Crystal & Symmetry & System & Functional & Result \\
\hline
Ag3 Sn4 & #166 & - & HSE06 hybrid DFT & softest optical mode frequency at q = 0 (negative if unstable) 39.44 cm-1 \\
P2 Sc3 Se1 & #71 & - & HSE06 hybrid DFT & softest optical mode frequency at q = 0 (negative if unstable) 128.8 cm-1 \\
Al4 As4 Ca1 Se1 & #160 & - & r2SCAN meta-GGA & softest optical mode frequency at q = 0 (negative if unstable) -25.03 cm-1; average ε∞ 7.487; zero-frequency electronic refractive index (directional average) 2.736 \\
Ga1 Ni2 Pd1 & #123 & +1.6% (110) biaxial strain, out-of-plane dimension fixed & PET-OMat-S (machine-learned potential) & softest optical mode frequency at q = 0 (negative if unstable) 104.7 cm-1 \\
thortveitite-type Sc2Ge2O7 & C2/m & +0.75% biaxial strain in the (100) plane & HSE06 hybrid DFT & softest optical mode frequency at q = 0 (negative if unstable) 44.58 cm-1 \\
Mn1 Ni2 & #12 & - & PET-OMat-S (machine-learned potential) & softest optical mode frequency at q = 0 (negative if unstable) 149.2 cm-1 \\
Al6 O12 Te1 & #148 & - & DFT (PBEsol) & softest optical mode frequency at q = 0 (negative if unstable) 227.7 cm-1 \\
tiemannite (HgSe) & - & uniaxial [111] strain of -1% & PBEsol+D3(BJ) & softest optical mode frequency at q = 0 (negative if unstable) 137.0 cm-1 \\
Co2 Fe1 Ga1 & #225 & +2.4% (001) biaxial strain, out-of-plane dimension fixed & PET-OMat-S (machine-learned potential) & softest optical mode frequency at q = 0 (negative if unstable) 183.4 cm-1 \\
ordered Hf0.5Zr1.5Cu & #99 & - & HSE06 hybrid DFT & softest optical mode frequency at q = 0 (negative if unstable) 67.64 cm-1 \\
F2 Se1 Sr2 & #139 & - & PET-MAD-S 1.6 (machine-learned potential) & softest optical mode frequency at q = 0 (negative if unstable) 97.25 cm-1 \\
L12 VIr3 & - & - & SevenNet-l3i5 (machine-learned potential) & softest optical mode frequency at q = 0 (negative if unstable) 92.43 cm-1 \\
O1 Sc3 Sn1 & #221 & - & vdW-DF3-opt2 & softest optical mode frequency at q = 0 (negative if unstable) 149.5 cm-1 \\
H & #205 & - & vdW-DF & softest optical mode frequency at q = 0 (negative if unstable) -98.40 cm-1 \\
Al2 Mo1 Pt3 & #123 & - & PET-OMat-S (machine-learned potential) & softest optical mode frequency at q = 0 (negative if unstable) 46.24 cm-1 \\
Cu4 Hf1 Li1 & #216 & - & DFT (PBEsol) & softest optical mode frequency at q = 0 (negative if unstable) 109.6 cm-1 \\